Computed values

r2SCAN + spin-orbit coupling gives mobile holes (h⁺) in tetragonal Sr$_{2}$CuGaO$_{3}$S (P4/nmm) (remark: The undoped crystal's own electrons and holes change the coefficient by 10 μV/K or more up to 10¹⁸ per cm³ at 900 K, and the second set's often at heavier doping and lower temperature too. Those values hang on the gap, and on giving electrons and holes the same relaxation time. r2SCAN usually makes a gap too narrow. HSE06 gives these bands a gap of 2.05 eV) a maximum PF/τ at room temperature of 8.8 ×10¹⁰ W/(m K² s), a maximum PF/τ at 600 K of 15 ×10¹⁰ W/(m K² s) and a maximum PF/τ at 900 K of 19 ×10¹⁰ W/(m K² s).

HSE06 + spin-orbit coupling gives mobile holes (h⁺) in trigonal SrIr$_{2}$P$_{2}$ (P3$_{2}$21) a maximum PF/τ at room temperature of 15 ×10¹⁰ W/(m K² s), a maximum PF/τ at 600 K of 29 ×10¹⁰ W/(m K² s) and a maximum PF/τ at 900 K of 39 ×10¹⁰ W/(m K² s).

r2SCAN + spin-orbit coupling gives conduction electrons in tetragonal Ba$_{2}$Ag$_{2}$TeSF$_{2}$ (P4mm) a maximum PF/τ at room temperature of 2.4 ×10¹⁰ W/(m K² s), a maximum PF/τ at 600 K of 6.2 ×10¹⁰ W/(m K² s) and a maximum PF/τ at 900 K of 10 ×10¹⁰ W/(m K² s).

HSE06 + spin-orbit coupling predicts that mobile holes (h⁺) in tetragonal ordered CdSe$_{0.5}$S$_{0.5}$ (I-42d) has a maximum S²σ/τ at room temperature for abs(S) ≥ 100 μV/K of 7.9 ×10¹⁰ W/(m K² s).

r2SCAN + spin-orbit coupling gives conduction electrons in monoclinic Zn$_{3}$SeS$_{2}$ (Cc) a maximum PF/τ at room temperature of 1.7 ×10¹⁰ W/(m K² s), a maximum PF/τ at 600 K of 4.6 ×10¹⁰ W/(m K² s) and a maximum PF/τ at 900 K of 8.2 ×10¹⁰ W/(m K² s).

HSE06 + spin-orbit coupling predicts that mobile holes (h⁺) in monoclinic BiTeSe$_{3}$ (P2$_{1}$/m) has a maximum PF/τ at room temperature of 0.19 ×10¹⁰ W/(m K² s) and a maximum PF/τ at 600 K of 0.033 ×10¹⁰ W/(m K² s).

r2SCAN + spin-orbit coupling predicts that electrons in Ba2PdO3 (Immm) (remark: The undoped crystal's own electrons and holes change the coefficient by 10 μV/K or more up to 10¹⁸ per cm³ at 300 K, up to 10¹⁹ at 600 K and up to 10²⁰ at 900 K, and the second set's often at heavier doping and lower temperature too. Those values hang on the gap, and on giving electrons and holes the same relaxation time. r2SCAN usually makes a gap too narrow. HSE06 gives these bands a gap of 1.70 eV) has a maximum S²σ/τ at room temperature for abs(S) ≥ 100 μV/K of 15 ×10¹⁰ W/(m K² s).

HSE06 + spin-orbit coupling predicts that mobile holes (h⁺) in orthorhombic BaAl$_{4}$O$_{7}$ (Pnma) (remark: The holes are so heavy that they may hop rather than move in bands, which the calculation assumes) has a maximum PF/τ at 600 K of 12 ×10¹⁰ W/(m K² s) and a maximum PF/τ at 900 K of 13 ×10¹⁰ W/(m K² s).